First-principles data

We ran CHGNet 0.3.0 (machine-learned potential) on InGaO3 (space group Cm) and found that its cell volume is 251.8 Å³ and its number of formula units Z is 4. We ran r2SCAN on BaNi4P2 (space group R-3m) and found that its cell volume (hexagonal axes, 21 atoms) is 319.6 Å³ and its volume per atom is 15.22 Å³. We ran r2SCAN on La2MgP2 (space group I4/mmm) and found that its cell volume (10 atoms) is 282.2 Å³ and its volume per atom is 28.22 Å³. We ran r2SCAN on ZnTiAs<sub>2</sub>O<sub>6</sub> (space group Cm) and found that its cell volume (20 atoms) is 273.2 Å³. When TiIrCuAl<sub>6</sub> (space group P4mm) is calculated with r2SCAN, the cell volume (Z = 1) is 156.7 Å³ and the volume per atom is 17.41 Å³. We ran rSCAN on LuNbAl<sub>4</sub> (space group F-43m) and found that its cell volume (Z = 4) is 414.2 Å³ and its volume per atom is 17.26 Å³. We ran r2SCAN on antifluorite K<sub>2</sub>Te and found that its cell volume (Z = 4) is 548.2 Å³. We ran PET-OMat-S (machine-learned potential) on Sc<sub>2</sub>CdGa<sub>3</sub> (space group P3m1) and found that its cell volume is 115.4 Å³ and its number of atoms in the cell is 6.